According to PBEsol on HSE06 bands with spin–orbit coupling, AlBN2 (space group P-4m2, #115) has an electron mobility (directional average, 300 K) of 663.4 cm2/V·s, a μe,ab (300 K) of 779.7 cm2/V·s, an electron mobility μe in the c direction at room temperature of 430.8 cm2/V·s, a hole mobility at room temperature averaged over x, y and z of 93.64 cm2/V·s, a hole mobility within the (001) plane at room temperature of 106.7 cm2/V·s and an out-of-plane (c-axis) hole mobility at room temperature of 67.47 cm2/V·s.